Simulation summary

PrNiH$_{3}$ in Cmcm | r2SCAN | cell volume: 216.8 Å³ | number of formula units Z: 4 | volume per atom: 10.84 Å³
Co$_{7}$Ge in Fm$\bar{3}$m | r2SCAN | cell volume: 357.4 Å³ | number of atoms in the cell: 32
CoNi$_{2}$Si$_{6}$ in I4/mmm | PBE | cell volume (Z = 2): 236.0 Å³
Cr$_{2}$Cl$_{5}$ in C2/c | PBE | cell volume: 646.0 Å³ | number of atoms in the cell: 28 | volume per atom: 23.07 Å³
C6H16CaN14O10 in P-1 | r2SCAN+rVV10 | cell volume (47 atoms): 474.2 Å³
Zr$_{3}$Ir in Pm$\bar{3}$n | r2SCAN | cell volume: 157.9 Å³ | number of atoms in the cell: 8
Ca$_{2}$Pt$_{2}$Cd in Immm | r2SCAN | cell volume: 222.3 Å³ | number of atoms in the cell: 10
Ti$_{2}$WAl in Fm$\bar{3}$m | r2SCAN | cell volume: 254.6 Å³ | number of atoms in the cell: 16
LaCuZn$_{3}$ in Cmcm | r2SCAN+rVV10 | cell volume (20 atoms): 369.4 Å³ | volume per atom: 18.47 Å³
yttrium trichloride in Pmmn | r2SCAN+D3(BJ) | cell volume: 216.5 Å³ | number of formula units Z: 2
CdZnGe2As4 in I-4 | HSE06+D3 | cell volume (16 atoms): 368.5 Å³
Sr$_{2}$CaRu$_{3}$O$_{9}$ in Cmmm | LDA | cell volume: 344.5 Å³ | number of atoms in the cell: 30 | volume per atom: 11.48 Å³
MnPt3Si in P4/nmm | PBE | cell volume (10 atoms): 153.5 Å³
V$_{3}$MoC$_{4}$ in Imma | r2SCAN | cell volume (32 atoms): 297.8 Å³
R8 elemental silicon in R$\bar{3}$ | SCC-DFTB (tight binding) | cell volume (hexagonal axes): 436.0 Å³ | number of atoms in the cell: 24
Ti$_{7}$AlH$_{2}$ in P4/mmm | r2SCAN | cell volume: 138.4 Å³ | number of formula units Z: 1